First-principles data

We ran r2SCAN on B2 MgAg (Pm$\bar{3}$m) (+4.5% biaxial strain in the (001) plane, other dimensions held) and found that its lowest optical phonon at the zone centre (negative if imaginary) is 169.3 cm⁻¹, its resistivity from phonons at 300 K (in the basal plane) is 5.209 μΩ cm, its resistivity from phonons at 300 K (along c) is 5.230 μΩ cm, its electron-phonon coupling constant λ is 0.319 and its electrons' mean free path at 300 K is 19.35 nm. As measured, unstrained MgAg (Pm-3m) has a resistivity of 4.873 μΩ cm.
We ran r2SCAN on trigonal indium gold silver antimonide InAuAgSb (P3m1) and found that its lowest optical phonon at the zone centre (negative if imaginary) is 65.23 cm⁻¹.
We ran PET-OMat-S (machine-learned potential) on tetragonal Co-Ga compound CoGa$_{3}$ (P4/mmm) and found that its lowest optical phonon at the zone centre (negative if imaginary) is -57.06 cm⁻¹.
When orthorhombic SiGe$_{7}$ (Pmm2) is calculated with RPBE, the lowest optical phonon at the zone centre (negative if imaginary) is 72.23 cm⁻¹.
We ran r2SCAN on hexagonal indium copper antimonide InCu$_{2}$Sb (P$\bar{6}$m2) and found that its lowest optical phonon at the zone centre (negative if imaginary) is 105.7 cm⁻¹, its resistivity from phonons at 300 K (in the basal plane) is 6.981 μΩ cm, its resistivity from phonons at 300 K (along c) is 10.98 μΩ cm, its electron-phonon coupling constant λ is 0.320 and its electrons' mean free path at 300 K is 15.77 nm.
When tetragonal InGa$_{2}$As$_{2}$Sb (I$\bar{4}$m2) is calculated with r2SCAN, the lowest optical phonon at the zone centre (negative if imaginary) is 58.61 cm⁻¹.
We ran LDA on fluorite calcium fluoride and found that its lowest optical phonon at the zone centre (negative if imaginary) is 281.0 cm⁻¹.
We ran r2SCAN on alpha-titanium (at 6 GPa) and found that its lowest optical phonon at the zone centre (negative if imaginary) is 148.0 cm⁻¹.
We ran PBEsol on HfMoSi4 (P4/mmm) and found that its lowest optical phonon at the zone centre (negative if imaginary) is 145.8 cm⁻¹, its resistivity from phonons at 300 K (in the basal plane) is 16.99 μΩ cm, its resistivity from phonons at 300 K (along c) is 33.52 μΩ cm, its electron-phonon coupling constant λ is 0.427 and its electrons' mean free path at 300 K is 9.673 nm.
We ran PBEsol on rhombohedral lithium cobalt selenide LiCoSe$_{2}$ (R$\bar{3}$m) and found that its lowest optical phonon at the zone centre (negative if imaginary) is 157.9 cm⁻¹.
We ran PBEsol on tetragonal TiSi$_{2}$C$_{3}$ (I$\bar{4}$m2) (+0.5% biaxial strain in the (001) plane) and found that its lowest optical phonon at the zone centre (negative if imaginary) is 211.6 cm⁻¹, its mean lattice thermal conductivity at 300 K is 102.9 W/(m K), its lattice thermal conductivity across the c axis at 300 K is 128.1 W/(m K) and its mean lattice thermal conductivity at 300 K with a single isotope of each element is 113.9 W/(m K).
We ran PBEsol on beta-lithium aluminide (+1.5% biaxial strain in the (001) plane) and found that its lowest optical phonon at the zone centre (negative if imaginary) is 262.9 cm⁻¹.